With PBEsol, we obtain for PbHg2Zn2S5 (space group No. 44) a cell volume V of 481.7 Å³ and a number of formula units Z of 2.
With optB86b-vdW, we obtain for chalcopyrite CuAlSe2 (space group No. 122) a cell volume V (Z = 4) of 349.8 Å³.